Computed values

trigonal KTlTcCl6 (space group #163) | r2SCAN+rVV10 shifted to the HSE06 gap | direct absorption edge (α = 1 μm⁻¹): 2.84 eV | computed optical absorption onset relative to Eg: 0.03 eV | direct absorption edge (α = 10 μm⁻¹): 2.94 eV | absorption coefficient at 589 nm from direct transitions: 0.00 per μm | photovoltaic efficiency limit of a 0.5 μm film from direct optical transitions: 6.4 %
trigonal HfZrO (space group #156) | RPA@r2SCAN | formation energy per atom: -1.86 eV per atom
rhombohedral Ti4W (space group #166) | GGA-PBEsol (remark: without LO-TO splitting) | highest optical phonon frequency at Γ: 242 cm-1
Fe3(SO4)4·14H2O (space group P-1) | r2SCAN+U+rVV10 | E_hull: 2 meV atom⁻¹ | mass density: 2.28 g/cc; vs expt.: density = 2.1 g/cm³ (roemerite)